Computed values

monoclinic HfSnK2TeSe3 (space group Pm, #6); mBEEF; volume of the conventional unit cell 241.7 Å³; number of formula units Z 1
tetragonal scandium monoantimonide (ScSb) (space group P4/mmm, #123); r2SCAN meta-GGA; volume of the conventional unit cell 47.54 Å³; number of atoms in the cell 2
tetragonal ZrHfSr2O6 (space group P4/mbm, #127); DFT (PBE); volume of the conventional unit cell 281.1 Å³; number of atoms in the cell 20
MgMoO4 (space group F-43m); DFT (PBE); volume of the conventional unit cell (24 atoms) 637.2 Å³
K3Zr(SO4)F5·H2O (space group P21/c); r2SCAN meta-GGA; volume of the conventional unit cell (Z = 4) 972.4 Å³
monoclinic Au4Cu5Sc (space group C2/m, #12); DFT (PBEsol); volume of the conventional unit cell 292.6 Å³; number of atoms in the cell 20
cubic BiRhY (space group F-43m, #216); DFT (PBE); volume of the conventional unit cell 297.1 Å³; number of atoms in the cell 12; volume per atom 24.76 Å³
triclinic Mo2W2SeS7 (space group P1, #1); HSE06+D3(BJ); volume of the conventional unit cell 203.5 Å³; number of atoms in the cell 12
trigonal Pb2CaLi6 (space group P-3m1, #164); r2SCAN meta-GGA; volume of the conventional unit cell (Z = 1) 179.6 Å³
GaBP2 (space group P3m1); r2SCAN meta-GGA; volume of the conventional unit cell 63.99 Å³; number of formula units Z 1
trigonal Ir2Sr4O9 (space group P-3m1, #164); MACE-MPA-0 (machine-learned potential); volume of the conventional unit cell (Z = 1) 225.0 Å³
tetragonal RuHfPb2O6 (space group I4/m, #87); DFT (PBEsol); volume of the conventional unit cell 257.1 Å³; number of formula units Z 2
K2SrTiO4 (space group Pmn21); r2SCAN meta-GGA; volume of the conventional unit cell (Z = 2) 310.4 Å³
PbB2ZrS3O3 (space group P1); r²SCAN+rVV10; volume of the conventional unit cell (Z = 1) 168.3 Å³
trigonal bismuth tellurium iodide (BiTeI) (space group P3m1, #156); r²SCAN+rVV10; volume of the conventional unit cell (Z = 1) 115.3 Å³
rock-salt LiCl (space group Fm-3m); HSE06 hybrid DFT; volume of the conventional unit cell (8 atoms) 133.6 Å³
tetragonal SnGaCo2Fe8 (space group I4/mmm, #139); DFT (PBEsol); volume of the conventional unit cell 281.4 Å³; number of atoms in the cell 24; volume per atom 11.72 Å³
rhombohedral copper indium disulfide (CuInS2) (space group R3m, #160); r2SCAN meta-GGA; volume of the conventional unit cell (hexagonal axes, Z = 3) 255.0 Å³; volume per atom 21.25 Å³
CoNiSi2 (space group P4/mmm); DFT-LDA; volume of the conventional unit cell 41.82 Å³; number of atoms in the cell 4
Hf2TaC2 (space group R-3m); r2SCAN meta-GGA; volume of the conventional unit cell (hexagonal axes) 211.2 Å³; number of atoms in the cell 15
orthorhombic Si6O11Cl2 (space group Fmm2, #42); DFT (PBE); volume of the conventional unit cell 1468 Å³; number of formula units Z 4
Co2NiSn4 (space group R-3m); r²SCAN+rVV10; volume of the conventional unit cell (hexagonal axes) 372.4 Å³; number of formula units Z 3
CaCuH3 (space group Pm-3m); DFT-LDA; volume of the conventional unit cell (Z = 1) 43.86 Å³
Nb3Mo3CuAl (space group R3); DFT-LDA; volume of the conventional unit cell (hexagonal axes) 369.9 Å³; number of formula units Z 3